Within r²SCAN, triclinic ordered Ba0.75Sr0.25MoO4 [P1, triclinic] (remark: signs depend on the cell's orientation) is found to have a Pockels coefficient (r21) of 0.05 pm/V, a Pockels coefficient (r41) of -0.05 pm/V, a Pockels coefficient (r53) of -0.04 pm/V, a Pockels coefficient (r62) of 0.04 pm/V, a Pockels coefficient (r11) of 0.01 pm/V and a Pockels coefficient (r52) of 0.01 pm/V.
Within r2SCAN+U, tetragonal Ba3FeSbO7 [I4mm, tetragonal] (at 300 K) is found to have a median free path (heat carriers) of 33 nm, a median speed (heat carriers) of 2.6 km/s and a median lifetime (heat carriers) of 13 ps.
Within r²SCAN, rhombohedral W9Re [R-3m, rhombohedral] is found to have a density of 19.36 g/cm³, an energy above competing phases of 16 meV/atom, a cohesive energy of 7.91 eV/atom and a states at Fermi level of 0.52 per eV per atom.
hexagonal BiSeBr (bismuth selenide bromide) [P6_3mc, hexagonal] (+1.5% biaxial strain in the (0001) plane) was studied in r2SCAN+D3(BJ), where its lowest optical phonon at the zone centre (negative if imaginary) equals 18.43 cm⁻¹.